Calculated properties

| formula | space group | method | valence-band separation Ev1 − Ev2 [eV] |
|---|---|---|---|
| RbKSe5 | Cm | r2SCAN+rVV10 | 0.86 |
| tetragonal Mg(ClO₂)₂·6H₂O | P4₂/nmc, tetragonal | r2SCAN+rVV10 | 0.00 |
| tetragonal Ag₃CuCl₄ | I4̄2m, tetragonal | r2SCAN+rVV10 | 0.51 |
| triclinic C₁₂H₁₄N₄O₃ | P1̄, triclinic | r2SCAN+rVV10 | 0.04 |